First-principles data

formula & symmetry & case & functional & remark & result \\
\hline
Pt$_3$Li$_2$B & P4$_3$32 & - & DFT-r2SCAN & - & N(E$_F$) 0.30 per eV per atom \\
SrNa$_4$Ge$_2$Se$_6$ & C2 & - & r2SCAN+rVV10 & - & Ge 4s PDOS per atom integrated over occupied states 1.3; centre of gravity of the occupied Ge 4s states with respect to the top of the valence band -8.78 eV; Ge 4p PDOS per atom integrated over occupied states 2.4; Se 4p PDOS per atom integrated over occupied states 4.9; centre of gravity of the occupied Se 4p states with respect to the top of the valence band -1.42 eV \\
InVSbF$_6$ & P3 & biaxial ε$_∥$ = +2%, (0001) plane & r2SCAN+rVV10 & - & lowest optical phonon frequency at Γ (imaginary shown as negative) 72.56 cm⁻¹ \\
HfZr3Fe4 & P4/mmm & - & DFT-r2SCAN & - & N(E$_F$) 0.41 per eV per atom \\
Ni$_2$PtPdGeSi & P4mm & - & r2SCAN+rVV10 & - & average volume per atom 13 Å3/atom \\
Zn2AlO2N & Cmc21 & In on Zn's site & DFT-HSE06 & further charges may be stable & ε(0/+) − E$_v$ 3.26 eV; E$_c$ − ε(0/+) 0.05 eV \\
Ag$_2$SbS$_3$ & Imm2 & - & DFT (LDA) & - & lowest optical phonon frequency at Γ (imaginary shown as negative) 31.67 cm⁻¹ \\
a-Ge$_{10}$Se$_{90}$ & - & - & DFT-r2SCAN & a learned potential made the glass & zero-frequency dielectric constant 7.798 \\